Computed values

We ran DFT (r2SCAN) on AlMgY3S7 [P63, no. 173] and found that its stiffness matrix element C11 is 111 GPa, its stiffness matrix element C12 is 30.9 GPa, its stiffness matrix element C13 is 40.1 GPa, its stiffness matrix element C33 is 109 GPa and its stiffness matrix element C44 is 43.0 GPa. When RhLuGe [Pnma, no. 62] is calculated with DFT (r2SCAN), the stiffness matrix element C44 is 77.0 GPa, the stiffness matrix element C55 is 65.6 GPa and the stiffness matrix element C66 is 72.1 GPa. When ZnCuF5 [P21/c, no. 14] is calculated with DFT (r2SCAN), the stiffness matrix element C46 is 14.1 GPa. When Pd4CoFe [C2/m, no. 12] is calculated with DFT (r2SCAN), the stiffness matrix element C46 is -31.2 GPa.